DFT results

Compound & Symmetry & Case & Theory & Remark & Result \\
\hline
m-zirconium dioxide & - & complex formed by a substitutional Nb impurity at the Zr site and a substitutional Cl impurity at the O site & HSE06 & shallow levels aren't counted & highest stable charge state q$_{max}$ 4 e; lowest stable net charge -2 e \\
monoclinic hafnia & - & complex formed by a Hf vacancy and a substitutional Ti impurity at the Hf site & HSE06 & the host may rearrange around Ti_Hf–v_Hf(0); Ti_Hf–v_Hf can rearrange into a lower defect; shallow levels aren't counted & highest stable charge state q$_{max}$ 0 e \\
zinc-blende ZnSe & - & complex formed by a substitutional N impurity at the Se site and a substitutional N impurity at the Se site & HSE06 & shallow levels aren't counted & highest stable charge state q$_{max}$ 3 e; lowest stable net charge -2 e \\
zinc-blende InP & F-43m & Mg on In's site next to a vacancy of In & HSE06 & Mg_In–v_In(0) can rearrange into a lower defect; the host may rearrange around Mg_In–v_In(0); Mg_In–v_In can rearrange into a lower defect; shallow levels aren't counted & highest stable charge state q$_{max}$ 0 e \\
α-aluminum oxide & - & complex formed by a substitutional N impurity at the O site and a substitutional F impurity at the O site & HSE06 & F_O–N_O(+4) may not be converged; the host may rearrange around F_O–N_O(+4); shallow levels aren't counted & highest stable charge state q$_{max}$ 4 e \\
wurtzite gallium(III) nitride & - & complex formed by F in an interstitial position and a substitutional Sn impurity at the Ga site & HSE06 & shallow levels aren't counted & highest stable charge state q$_{max}$ 1 e; lowest stable net charge 0 e \\
rutile TiO2 & P42/mnm & F on O's site & HSE06 & sensitive to the host's soft mode; shallow levels aren't counted & highest stable charge state q$_{max}$ 1 e; lowest stable net charge 0 e \\
bixbyite In2O3 & Ia-3 & C on O's site next to Ti on In's site & HSE06 & C_O–Ti_In(+7) has rearranged away from the named sites; the host may rearrange around C_O–Ti_In(+7); C_O–Ti_In(+7) may not be converged; shallow levels aren't counted & highest stable charge state q$_{max}$ 7 e \\
monoclinic gallium(III) oxide & - & complex formed by a substitutional Mg impurity at the Ga site and a substitutional Mg impurity at the Ga site & HSE06 & shallow levels aren't counted & highest stable charge state q$_{max}$ 1 e; lowest stable net charge -2 e \\
gallium antimonide-I & - & Ga-on-Sb antisite defect & HSE06 & Ga_Sb(0) may not be converged; shallow levels aren't counted & highest stable charge state q$_{max}$ 0 e \\
3C-silicon carbide & - & complex formed by a Si vacancy and a substitutional P impurity at the Si site & HSE06 & P_Si–v_Si(+1) can rearrange into a lower defect; P_Si–v_Si can rearrange into a lower defect; shallow levels aren't counted & highest stable charge state q$_{max}$ 1 e \\
sinoite (disilicon dinitride oxide) & - & complex formed by H in an interstitial position and a substitutional P impurity at the Si site & HSE06 & P_Si–H_i(+2) is lower with its parts further apart; shallow levels aren't counted & highest stable charge state q$_{max}$ 2 e \\
InGaZnO4 & P2/m & F on O's site next to Sn on Ga's site, an ordered alloy & HSE06 & shallow levels aren't counted & highest stable charge state q$_{max}$ 2 e; lowest stable net charge 0 e \\
cubic scandia & - & complex formed by an O vacancy and a substitutional Mg impurity at the Sc site & HSE06 & shallow levels aren't counted & highest stable charge state q$_{max}$ 1 e; lowest stable net charge -1 e \\
zinc-blende GaP & F-43m & Cd on Ga's site next to a vacancy of P & HSE06 & shallow levels aren't counted & highest stable charge state q$_{max}$ 2 e; lowest stable net charge -2 e \\
carbon (C) & Fd$\bar{3}$m, #227 & substitutional O dopant & HSE06 & shallow levels aren't counted & highest stable charge state q$_{max}$ 2 e; lowest stable net charge -2 e \\
alpha-quartz GeO2 & P3121 & Al on Ge's site next to Y on Ge's site & HSE06 & Al_Ge–Y_Ge can rearrange into a lower defect; the host may rearrange around Al_Ge–Y_Ge(+2); shallow levels aren't counted & highest stable charge state q$_{max}$ 2 e \\
silicon-I & - & complex formed by Na in an interstitial position and a substitutional Au dopant & HSE06 & shallow levels aren't counted & highest stable charge state q$_{max}$ 1 e; lowest stable net charge -2 e \\